Calculated properties

crystal, symmetry, system, lab value, functional, enthalpy of formation [eV/atom]
K2BaGeS4, "Cmc2_1, no. 36", -, -, DFT (PBE), -1.2
rubidium indium diselenide (RbInSe2), "R-3m, no. 166", -, -, DFT (PBEsol), -0.8
L21 Au2MnIn, -, -, -, DFT (r2SCAN), -0.3
RhCuAl, "F-43m, no. 216", -, -, SevenNet-0 (machine-learned potential), -0.1
SnWO4, C2/c, -, SnWO4 (phase not stated): formation enthalpy -1163 kJ/mol (298 K), r2SCAN+rVV10, -2.0
Th3PaO8, R-3m, -, -, hybrid DFT (HSE06), -4.0
VCo3B2, "P6/mmm, no. 191", -, -, DFT (r2SCAN), -0.1
LaThTc3Os, "C2/m, no. 12", -, -, DFT (PBE), -0.1
Al3O3N, "Pm-3m, no. 221", -, -, r2SCAN+rVV10, -2.6
Pb4Sn3Se7, R-3m, R-3m order with 43% unlike pairs, -, MACE-MPA-0 (machine-learned potential), -0.5
Gd2Co5B2, "R-3m, no. 166", -, -, DFT (r2SCAN), -0.3
Li2PdAu, "I-4m2, no. 119", -, -, DFT (r2SCAN), -0.5
Hf3TeSe5, "P31m, no. 157", -, -, r2SCAN+rVV10, -1.4
FeNi4P, "C2/m, no. 12", -, -, DFT (r2SCAN), -0.2
Sr2Zn2Br, "P6_3/mmc, no. 194", -, -, r2SCAN+rVV10, -0.9
KInO2, "R-3m, no. 166", -, -, optB86b-vdW, -1.8